cubic CaMgNi4 (F-43m) / DFT (r2SCAN) / magnetic moment per formula unit: 1.38 μB
orthorhombic O4Ti2V (Imma) / DFT (r2SCAN) / magnetic moment per formula unit: 1.00 μB
orthorhombic Fe2MnNi2Pd (Pmmm) / DFT-PBEsol / magnetic moment per formula unit: 0.00 μB
tetragonal H4RhSr2 (I4/mmm) / DFT (r2SCAN) / magnetic moment per formula unit: 0.00 μB
orthorhombic GeIn2N4Zn (Pmn2_1) / DFT (r2SCAN) / magnetic moment per formula unit: 0.00 μB
orthorhombic Ni3Sn (Pmmn) / DFT (r2SCAN) / magnetic moment per formula unit: 0.00 μB
tetragonal SiTh (I4_1/amd) / revTPSS / magnetic moment per formula unit: 0.00 μB
Al3B (P-3) / DFT (r2SCAN) / magnetic moment per formula unit: 0.00 μB
monoclinic CaFeO8S2 (C2/m) / r2SCAN+U / magnetic moment per formula unit: 0.00 μB
hexagonal BiHf5 (P-62m) / DFT (r2SCAN) / magnetic moment per formula unit: 0.00 μB
monoclinic CuMoO3 (C2/c) / r2SCAN+rVV10 / magnetic moment per formula unit: 0.00 μB
tetragonal Fe2HfPd9 (P4/mmm) / DFT (r2SCAN) / magnetic moment per formula unit: 9.00 μB
rhombohedral Co3CsGe4 (R-3m) / r2SCAN+rVV10 / magnetic moment per formula unit: 0.00 μB
tetragonal SbTeY2 (P4/mmm) / DFT (r2SCAN) / magnetic moment per formula unit: 0.00 μB
monoclinic Cr2Se5Sn (P2_1/m) / r2SCAN+rVV10 (remark: the magnetic order is undecided) / magnetic moment per formula unit: 6.0 μB
orthorhombic CoFe3 (Cmmm) / DFT-PBEsol / magnetic moment per formula unit: 8.87 μB